Computed values

Within r2SCAN, Co6Si2B (P-62m, No. 189) is found to have a volumetric mass density of 7.73 g/cm³, a decomposition energy (negative if stable) of 44 meV per atom, a cohesion energy of 5.11 eV/atom and a N(EF) of 0.49 per eV per atom.
TaSiN3 (Pc, No. 7) was studied in r2SCAN, where its volumetric mass density equals 7.10 g/cm³, its decomposition energy (negative if stable) equals 100 meV per atom and its cohesion energy equals 6.58 eV/atom.
Y4C (P-3m1, No. 164) was studied in r2SCAN, where its volumetric mass density equals 4.40 g/cm³, its decomposition energy (negative if stable) equals 86 meV per atom, its cohesion energy equals 4.98 eV/atom and its N(EF) equals 0.67 per eV per atom.
ScNb11N20 (Pm, No. 6) was studied in r2SCAN, where its volumetric mass density equals 5.39 g/cm³, its decomposition energy (negative if stable) equals 109 meV per atom, its cohesion energy equals 6.34 eV/atom and its N(EF) equals 0.44 per eV per atom.
a-Si0.59La0.21Al0.2O0.584N0.807 was studied in r2SCAN+rVV10 (remark: a learned potential made the glass), where its gravimetric density equals 3.920 g/cm³, its modulus of elasticity equals 146.258 GPa, its average cation coordination equals 4.702, its average bond length d_avg equals 2.014 Å and its formation energy equals -2.071 eV/atom.
ordered Ge0.5Si0.5S2 (I-4, No. 82) was studied in r2SCAN, where its volumetric mass density equals 2.72 g/cm³, its decomposition energy (negative if stable) equals 8 meV per atom and its cohesion energy equals 3.95 eV/atom.
Cd2AsI (Pmn21, No. 31) was studied in r2SCAN+rVV10, where its volumetric mass density equals 5.36 g/cm³, its decomposition energy (negative if stable) equals 78 meV per atom and its cohesion energy equals 2.08 eV/atom.
Within HSE06, Tb3GaS2 (I4/mmm, No. 139) (spin-unpolarized) is found to have a volumetric mass density of 7.36 g/cm³.
příbramite (CuSbSe2) was studied in r2SCAN+rVV10, where its volumetric mass density equals 6.09 g/cm³, its decomposition energy (negative if stable) equals 84 meV per atom and its cohesion energy equals 3.24 eV/atom.
Within r2SCAN, CuRh5S8 (F-43m, No. 216) is found to have a volumetric mass density of 5.84 g/cm³.
Within r2SCAN+rVV10, PbYAuO5 (P212121, No. 19) (spin-unpolarized) is found to have a volumetric mass density of 8.20 g/cm³ and a cohesion energy of 4.85 eV/atom.
CdGePAs (P1) was studied in HSE06, where its volumetric mass density equals 5.066 g/cm³, its avg. NN distance rNN equals 2.420 Å, its unit-cell parameter a equals 6.895 Å, its cell length b equals 6.937 Å and its c-axis length equals 8.304 Å.
Within r2SCAN, KBi2 (Fd-3m, No. 227) is found to have a volumetric mass density of 7.03 g/cm³, a decomposition energy (negative if stable) of -28 meV per atom, a cohesion energy of 2.16 eV/atom and a N(EF) of 0.39 per eV per atom.
Co12Rh3Pt (R3m, No. 160) was studied in r2SCAN, where its volumetric mass density equals 10.61 g/cm³, its decomposition energy (negative if stable) equals 21 meV per atom, its cohesion energy equals 4.94 eV/atom and its N(EF) equals 0.78 per eV per atom.
TiW2O6 (P21) was studied in r2SCAN+U, where its volumetric mass density equals 8.36 g/cm³ and its decomposition energy (negative if stable) equals 12 meV per atom.
Within r2SCAN+U, RaNiO2 (Cmcm, No. 63) is found to have a volumetric mass density of 7.87 g/cm³ and a decomposition energy (negative if stable) of -1 meV per atom.
Fe72Zr7Cr6B15 amorphous alloy (at.%) was studied in r2SCAN (remark: a learned potential made the glass), where its gravimetric density equals 7.262 g/cm³ and its formation energy equals 0.051 eV/atom.
Cu2NiGeO4 (Fmm2, No. 42) was studied in r2SCAN+U, where its volumetric mass density equals 5.78 g/cm³.
Ba2CuGa7 (P-4m2, No. 115) was studied in r2SCAN, where its volumetric mass density equals 6.29 g/cm³.
Within r2SCAN, Y2Rh4Al3Ga (Amm2, No. 38) is found to have a volumetric mass density of 6.922 g/cm³, an avg. NN distance rNN of 2.577 Å, a unit-cell parameter a of 5.993 Å, a cell length b of 6.000 Å, a c-axis length of 9.875 Å and an average bond length from Ga to its 5 closest atoms of 2.473 Å.
Within r2SCAN+rVV10, a-Si0.83Zr0.17O1.556N0.296 (remark: a learned potential made the glass) is found to have a specific mass of 2.85 g/cm³.
Within r2SCAN, Ga2B3NAs4 (R3m, No. 160) is found to have a volumetric mass density of 5.144 g/cm³, an avg. NN distance rNN of 2.032 Å, a unit-cell parameter a of 3.531 Å, a c-axis length of 43.54 Å and a mean first-shell distance at the As site of 2.197 Å.
Within HSE06, Cd2AsN3 (Cmc21, No. 36) is found to have a volumetric mass density of 6.732 g/cm³, an avg. NN distance rNN of 1.934 Å, a unit-cell parameter a of 10.38 Å, a cell length b of 6.079 Å, a c-axis length of 5.345 Å and an average distance from the Cd site to its 4 nearest neighbors of 2.269 Å.
Pt3Hg2Bi2 (Cmcm, No. 63) was studied in r2SCAN, where its volumetric mass density equals 13.84 g/cm³, its decomposition energy (negative if stable) equals 170 meV per atom, its cohesion energy equals 3.26 eV/atom and its N(EF) equals 0.46 per eV per atom.